Task: estimate the DFT (r2SCAN) result for Ta4NbRu (Cmmm).
Answer: interband ε2 (3 eV) 21 and interband ε2 (5 eV) 13

Task: estimate the DFT (r2SCAN) result for Al2GaSc (P4/mmm).
Answer: interband ε2 (0.5 eV) 6.5, interband ε2 (0.75 eV) 9.8, interband ε2 (1 eV) 14, interband ε2 (1.25 eV) 15, interband ε2 (1.5 eV) 21 and interband ε2 (2 eV) 40

Task: estimate the r2SCAN+rVV10 result for Sr7Bi3N2 (Cmmm).
Answer: interband ε2 (0.5 eV) 8.3, interband ε2 (0.75 eV) 5.1, interband ε2 (1 eV) 3.1, interband ε2 (1.25 eV) 4.1, interband ε2 (1.5 eV) 2.9 and interband ε2 (2 eV) 3.2

Q: What does r2SCAN+rVV10 give for As2La6PSe3 (C2/m)?
A: The interband ε2 (3 eV) is 5.0 and the interband ε2 (5 eV) is 7.8.

Q: What does DFT (r2SCAN) give for BaCa2LaRh (P4/mmm)?
A: The interband ε2 (3 eV) is 8.6 and the interband ε2 (5 eV) is 3.1.

Q: What does DFT (r2SCAN) give for Sr2Pt3AuGe4 (P-4m2)?
A: The interband ε2 (3 eV) is 6.5 and the interband ε2 (5 eV) is 6.8.

Q: What does DFT (r2SCAN) give for Ir2PdZn8 (Cmmm)?
A: The interband ε2 (0.5 eV) is 76, the interband ε2 (0.75 eV) is 60, the interband ε2 (1 eV) is 42, the interband ε2 (1.25 eV) is 28, the interband ε2 (1.5 eV) is 24 and the interband ε2 (2 eV) is 16.

Q: What does DFT (r2SCAN) give for AlNi5Sc12 (Immm)?
A: The interband ε2 (3 eV) is 12 and the interband ε2 (5 eV) is 5.6.

Task: estimate the DFT (r2SCAN) result for GeHf3Sb2Zr3 (P-62m).
Answer: interband ε2 (3 eV) 8.2 and interband ε2 (5 eV) 7.2

Q: What does DFT (r2SCAN) give for Cu2Ge2Nd (I4/mmm)?
A: The interband ε2 (0.5 eV) is 13, the interband ε2 (0.75 eV) is 15, the interband ε2 (1 eV) is 25, the interband ε2 (1.25 eV) is 26, the interband ε2 (1.5 eV) is 21 and the interband ε2 (2 eV) is 16.

Q: What does DFT (r2SCAN) give for Pd3PtZn4 (Pmmm)?
A: The interband ε2 (3 eV) is 8.8 and the interband ε2 (5 eV) is 6.8.

Q: What does DFT (r2SCAN) give for NbMo (P4/nmm)?
A: The interband ε2 (3 eV) is 20 and the interband ε2 (5 eV) is 21.

Q: What does DFT (r2SCAN) give for AsRh4Sn3 (Pm)?
A: The interband ε2 (3 eV) is 14 and the interband ε2 (5 eV) is 11.

Q: What does DFT (r2SCAN) give for AlB2-type terbium diboride?
A: The interband ε2 (3 eV) is 6.6 and the interband ε2 (5 eV) is 8.4.

Task: estimate the DFT (r2SCAN) result for GaRu2Sc3 (P4/mmm).
Answer: interband ε2 (0.5 eV) 66, interband ε2 (0.75 eV) 25, interband ε2 (1 eV) 12, interband ε2 (1.25 eV) 9.1, interband ε2 (1.5 eV) 16 and interband ε2 (2 eV) 16

Q: What does DFT (r2SCAN) give for CuGa2PdSr (I-4m2)?
A: The interband ε2 (0.5 eV) is 57, the interband ε2 (0.75 eV) is 37, the interband ε2 (1 eV) is 30, the interband ε2 (1.25 eV) is 23, the interband ε2 (1.5 eV) is 18 and the interband ε2 (2 eV) is 13.

Q: What does DFT (r2SCAN) give for ZnZr4 (I4/m)?
A: The interband ε2 (3 eV) is 15 and the interband ε2 (5 eV) is 7.0.

Q: What does DFT (r2SCAN) give for Al5AuIrLa (Imm2)?
A: The interband ε2 (0.5 eV) is 41, the interband ε2 (0.75 eV) is 32, the interband ε2 (1 eV) is 34, the interband ε2 (1.25 eV) is 26, the interband ε2 (1.5 eV) is 23 and the interband ε2 (2 eV) is 23.

Q: What does r2SCAN+rVV10 give for GaLa4S2Se (P2/m)?
A: The interband ε2 (3 eV) is 4.2 and the interband ε2 (5 eV) is 6.2.

Q: What does DFT (r2SCAN) give for Yb2S3 (R-3c)?
A: The interband ε2 (0.5 eV) is 24, the interband ε2 (0.75 eV) is 14, the interband ε2 (1 eV) is 6.8, the interband ε2 (1.25 eV) is 4.5, the interband ε2 (1.5 eV) is 3.2 and the interband ε2 (2 eV) is 1.3.

Task: estimate the DFT (r2SCAN) result for In5IrSc (P4/mmm).
Answer: interband ε2 (3 eV) 15 and interband ε2 (5 eV) 7.5

Task: estimate the DFT (r2SCAN) result for HfIr2Si2 (I4/mmm).
Answer: interband ε2 (3 eV) 11 and interband ε2 (5 eV) 9.9

Q: What does DFT (r2SCAN) give for Pd4Sn2Sr (I4/mcm)?
A: The interband ε2 (0.5 eV) is 61, the interband ε2 (0.75 eV) is 48, the interband ε2 (1 eV) is 29, the interband ε2 (1.25 eV) is 17, the interband ε2 (1.5 eV) is 13 and the interband ε2 (2 eV) is 10.

Q: What does DFT (r2SCAN) give for NiY3Zn (Fmmm)?
A: The interband ε2 (0.5 eV) is 77, the interband ε2 (0.75 eV) is 48, the interband ε2 (1 eV) is 37, the interband ε2 (1.25 eV) is 27, the interband ε2 (1.5 eV) is 25 and the interband ε2 (2 eV) is 15.